{"compound": "Bi₂Ba₂LiSb", "space_group": "I4mm", "method": "r²SCAN+rVV10", "fraction of incident solar radiation absorbed by a flat surface [%]": 46, "plasmonic figure of merit −ε′/ε″ at 1064 nm": 3.84, "1064 nm reflectivity [%]": 71, "T_vis (daylight, 10 nm thick film) [%]": 67, "1064 nm reflectivity contrast between light polarizations [points]": 66}
{"compound": "MoHfP", "space_group": "P6̄2m", "method": "r2SCAN", "fraction of incident solar radiation absorbed by a flat surface [%]": 50, "plasmonic figure of merit −ε′/ε″ at 450 nm": 0.00, "450 nm reflectivity [%]": 52, "450 nm reflectivity contrast between light polarizations [points]": 10}
{"compound": "MnIrGa", "space_group": "I-4m2", "method": "r2SCAN", "fraction of incident solar radiation absorbed by a flat surface [%]": 43, "plasmonic figure of merit −ε′/ε″ at 633 nm": 0.00, "633 nm reflectivity [%]": 57, "T_vis (daylight, 10 nm thick film) [%]": 14, "633 nm reflectivity contrast between light polarizations [points]": 9, "ω_p,mid/ω_p,max (principal values)": 1}
{"compound": "Ga₃SrGe", "space_group": "I4mm", "method": "r2SCAN", "fraction of incident solar radiation absorbed by a flat surface [%]": 37, "plasmonic figure of merit −ε′/ε″ at 250 nm": 1.07, "250 nm reflectivity [%]": 65, "T_vis (daylight, 10 nm thick film) [%]": 17}
{"compound": "Y2PdIn", "space_group": "Fm-3m", "method": "r2SCAN", "fraction of incident solar radiation absorbed by a flat surface [%]": 49, "plasmonic figure of merit −ε′/ε″ at 633 nm": 0.00, "633 nm reflectivity [%]": 42, "T_vis (daylight, 10 nm thick film) [%]": 43, "633 nm reflectivity contrast between light polarizations [points]": 0, "imaginary part of the interband dielectric function averaged over 800–2500 nm": 15.1}
{"compound": "ZrP₂", "space_group": "Pnma", "method": "r2SCAN", "fraction of incident solar radiation absorbed by a flat surface [%]": 51, "plasmonic figure of merit −ε′/ε″ at 633 nm": 0.00, "633 nm reflectivity [%]": 46, "633 nm reflectivity contrast between light polarizations [points]": 4, "ω_p,mid/ω_p,max (principal values)": 0.96}
{"compound": "BiPtLi", "space_group": "F4̄3m", "method": "r2SCAN", "fraction of incident solar radiation absorbed by a flat surface [%]": 32, "plasmonic figure of merit −ε′/ε″ at 633 nm": 1.84, "633 nm reflectivity [%]": 77, "T_vis (daylight, 10 nm thick film) [%]": 56}
{"compound": "Al₄Pt₃", "space_group": "P4/mmm", "method": "r2SCAN", "fraction of incident solar radiation absorbed by a flat surface [%]": 31, "plasmonic figure of merit −ε′/ε″ at 633 nm": 1.15, "633 nm reflectivity [%]": 69, "T_vis (daylight, 10 nm thick film) [%]": 43}
{"compound": "Al₂BaGe₂", "space_group": "I4/mmm", "method": "r2SCAN", "fraction of incident solar radiation absorbed by a flat surface [%]": 58, "plasmonic figure of merit −ε′/ε″ at 532 nm": 0.00, "532 nm reflectivity [%]": 48, "T_vis (daylight, 10 nm thick film) [%]": 26, "532 nm reflectivity contrast between light polarizations [points]": 4}
{"compound": "CuAl2-type Mo₂B", "method": "r2SCAN", "fraction of incident solar radiation absorbed by a flat surface [%]": 39, "plasmonic figure of merit −ε′/ε″ at 633 nm": 0.00, "633 nm reflectivity [%]": 55, "633 nm reflectivity contrast between light polarizations [points]": 4, "ω_p,mid/ω_p,max (principal values)": 0.88}
{"compound": "pyrite-type RhO₂", "method": "r2SCAN", "fraction of incident solar radiation absorbed by a flat surface [%]": 62, "T_vis (daylight, 200 nm thick film) [%]": 1}
{"compound": "In₄Sr", "space_group": "I4/mmm", "method": "r2SCAN", "fraction of incident solar radiation absorbed by a flat surface [%]": 36, "plasmonic figure of merit −ε′/ε″ at 350 nm": 1.09, "350 nm reflectivity [%]": 69, "T_vis (daylight, 10 nm thick film) [%]": 14, "350 nm reflectivity contrast between light polarizations [points]": 0}
{"compound": "Al₄Ga₂Pt₃", "space_group": "P3̄m1", "method": "r2SCAN", "fraction of incident solar radiation absorbed by a flat surface [%]": 19, "plasmonic figure of merit −ε′/ε″ at 800 nm": 3.21, "800 nm reflectivity [%]": 90, "T_vis (daylight, 10 nm thick film) [%]": 53}
{"compound": "Ir₆GeP₂", "space_group": "I4/mmm", "method": "r2SCAN", "fraction of incident solar radiation absorbed by a flat surface [%]": 32, "plasmonic figure of merit −ε′/ε″ at 800 nm": 2.98, "800 nm reflectivity [%]": 87, "T_vis (daylight, 10 nm thick film) [%]": 43, "800 nm reflectivity contrast between light polarizations [points]": 1}
{"compound": "ZnPdCa", "space_group": "Pnma", "method": "r2SCAN", "fraction of incident solar radiation absorbed by a flat surface [%]": 34, "plasmonic figure of merit −ε′/ε″ at 633 nm": 0.54, "633 nm reflectivity [%]": 65, "T_vis (daylight, 10 nm thick film) [%]": 31}
{"compound": "BiYTe₈", "space_group": "P4mm", "method": "r2SCAN", "fraction of incident solar radiation absorbed by a flat surface [%]": 36, "plasmonic figure of merit −ε′/ε″ at 633 nm": 0.61, "633 nm reflectivity [%]": 63, "T_vis (daylight, 10 nm thick film) [%]": 34}
{"compound": "Al₂Pt₂Ba", "space_group": "I4/mmm", "method": "r2SCAN", "fraction of incident solar radiation absorbed by a flat surface [%]": 33, "plasmonic figure of merit −ε′/ε″ at 633 nm": 1.03, "633 nm reflectivity [%]": 73, "T_vis (daylight, 10 nm thick film) [%]": 33, "633 nm reflectivity contrast between light polarizations [points]": 10, "imaginary part of the interband dielectric function averaged over 800–2500 nm": 33.8}
{"compound": "Rh₂RbAs₂", "space_group": "I4/mmm", "method": "r²SCAN+rVV10", "fraction of incident solar radiation absorbed by a flat surface [%]": 61, "plasmonic figure of merit −ε′/ε″ at 633 nm": 0.00, "633 nm reflectivity [%]": 34, "T_vis (daylight, 10 nm thick film) [%]": 33, "633 nm reflectivity contrast between light polarizations [points]": 2, "imaginary part of the interband dielectric function averaged over 800–2500 nm": 8.2}
{"compound": "CaGa3", "space_group": "Pm-3m", "method": "r2SCAN", "fraction of incident solar radiation absorbed by a flat surface [%]": 17, "plasmonic figure of merit −ε′/ε″ at 633 nm": 1.54, "633 nm reflectivity [%]": 84, "T_vis (daylight, 10 nm thick film) [%]": 17}